First-principles data

## Zn2MnP2O8 (P-1)
r²SCAN+U results
ΔE_hull: 20 meV per atom
crystal density: 4.20 g/cc

## Na4TbY3Te8 (R-3m)
r²SCAN+rVV10 results
remark: 4f levels left out
ΔE_hull: 0.0 meV per atom
crystal density: 5.13 g/cc
spin-orbit-corrected formation energy per atom: -1.564 eV per atom

## CdCu2SiTe2S2 (Fmm2)
DFT-r2SCAN results
ΔE_hull: 77 meV per atom
atomization energy per atom: 3.38 eV per atom
crystal density: 5.23 g/cc
spin-orbit-corrected formation energy per atom: -0.375 eV per atom

## MgSc2O4 (Fd-3m)
DFT-r2SCAN results
ΔE_hull: 45 meV per atom
atomization energy per atom: 6.58 eV per atom
crystal density: 3.54 g/cc

## SnInBr3 (R-3)
r²SCAN+rVV10 results
ΔE_hull: 48 meV per atom
atomization energy per atom: 2.87 eV per atom
crystal density: 4.58 g/cc
spin-orbit-corrected formation energy per atom: -0.747 eV per atom

## beta′-Mo3Gd2O12
DFT-r2SCAN results
ΔE_hull: 9 meV per atom
atomization energy per atom: 6.16 eV per atom
crystal density: 4.53 g/cc
measured: Mo3Gd2O12 (phase not stated): density 4.58 g/cm³ (single crystal)

## BeNaKH4 (P63)
DFT-r2SCAN results
ΔE_hull: 29 meV per atom
atomization energy per atom: 2.47 eV per atom
crystal density: 1.28 g/cc

## Pb4GaSb3O13 (R3m)
DFT-r2SCAN results
ΔE_hull: 0.0 meV per atom
atomization energy per atom: 4.37 eV per atom
crystal density: 8.50 g/cc
spin-orbit-corrected formation energy per atom: -1.513 eV per atom
measured: Pb2Ga0.5Sb1.5O6.5 (alloy, cubic, Fd-3m): density 8.57 g/cm³ (powder, calculated from X-ray cell)

## Sr3Si2P4 (C2/c)
r²SCAN+rVV10 results
ΔE_hull: 0.0 meV per atom
atomization energy per atom: 4.34 eV per atom
crystal density: 3.29 g/cc

## PuHg2Cl8 (P-1)
r²SCAN+rVV10 results
ΔE_hull: 48 meV per atom
atomization energy per atom: 2.82 eV per atom
crystal density: 5.11 g/cc
spin-orbit-corrected formation energy per atom: -1.395 eV per atom

## orthorhombic CuGeO3 (Pmma)
r²SCAN+U results
ΔE_hull: 19 meV per atom
crystal density: 5.07 g/cc
measured: density 5.11 g/cm³

## V2UPbO9 (P21/c)
DFT-r2SCAN results
ΔE_hull: 0.0 meV per atom
atomization energy per atom: 5.94 eV per atom
crystal density: 5.81 g/cc
spin-orbit-corrected formation energy per atom: -2.599 eV per atom
measured: density 5.82 g/cm³

## TiBaLi2Se4 (I-42m)
r²SCAN+rVV10 results
ΔE_hull: 34 meV per atom
atomization energy per atom: 4.26 eV per atom
crystal density: 4.13 g/cc

## ReMoBiNaO8 (I-4)
r²SCAN+U results
ΔE_hull: 75 meV per atom
crystal density: 6.63 g/cc
spin-orbit-corrected formation energy per atom: -1.819 eV per atom

## C24H36CoN2O8 (P1)
r²SCAN+rVV10 results
ΔE_hull: 138 meV per atom
atomization energy per atom: 4.65 eV per atom
crystal density: 1.46 g/cc

## MgNbIrZn (F-43m)
DFT-r2SCAN results
ΔE_hull: 50 meV per atom
atomization energy per atom: 4.58 eV per atom
crystal density: 9.97 g/cc
spin-orbit-corrected formation energy per atom: -0.395 eV per atom

## HfMgAc2S6 (P21/c)
DFT-r2SCAN results
ΔE_hull: 0.0 meV per atom
atomization energy per atom: 5.48 eV per atom
crystal density: 5.93 g/cc
spin-orbit-corrected formation energy per atom: -2.193 eV per atom

## PuBa2K3O6 (C2/m)
DFT-r2SCAN results
ΔE_hull: 0.0 meV per atom
atomization energy per atom: 4.76 eV per atom
crystal density: 5.29 g/cc
spin-orbit-corrected formation energy per atom: -2.545 eV per atom

## NiBa2H6 (Cmce)
DFT-r2SCAN results
ΔE_hull: 0.0 meV per atom
atomization energy per atom: 3.04 eV per atom
crystal density: 4.58 g/cc

## AgLaTe2 (P21/c)
r²SCAN+rVV10 results
ΔE_hull: 6 meV per atom
atomization energy per atom: 4.33 eV per atom
crystal density: 7.01 g/cc
spin-orbit-corrected formation energy per atom: -1.218 eV per atom

## MnHgS2 (R-3m)
DFT-r2SCAN results
ΔE_hull: 102 meV per atom
atomization energy per atom: 2.98 eV per atom
crystal density: 6.00 g/cc
spin-orbit-corrected formation energy per atom: -0.565 eV per atom

## C4H4Cl6Ga2N2 (P21/c)
r²SCAN+rVV10 results
ΔE_hull: 150 meV per atom
atomization energy per atom: 4.20 eV per atom
crystal density: 2.23 g/cc

## CsNa2Gd2BO11P2 (Cmcm)
DFT-r2SCAN results
ΔE_hull: 0.0 meV per atom
atomization energy per atom: 5.81 eV per atom
crystal density: 4.33 g/cc

## CsBaPaS4 (I4mm)
r²SCAN+rVV10 results
ΔE_hull: 32 meV per atom
atomization energy per atom: 5.16 eV per atom
crystal density: 4.67 g/cc
spin-orbit-corrected formation energy per atom: -2.001 eV per atom